When Ge on Zr's site next to a vacancy of Zr in monoclinic ZrO2 in P21/c is calculated with HSE06 (remark: the host may rearrange around Ge_Zr–v_Zr(-2)), the metastable (1−/2−) double acceptor level above the valence band is 1.76 eV, the metastable (1−/2−) double acceptor level below the conduction band is 3.45 eV, the metastable (2−/3−) triple acceptor level above the valence band is 2.35 eV and the metastable (2−/3−) triple acceptor level below the conduction band is 2.86 eV.
We ran HSE06 on Sr on Hf's site in monoclinic HfO2 in P21/c (remark: the host may rearrange around Sr_Hf(0)) and found that its metastable (0/1−) acceptor level above the valence band is 1.33 eV and its metastable (0/1−) acceptor level below the conduction band is 4.36 eV.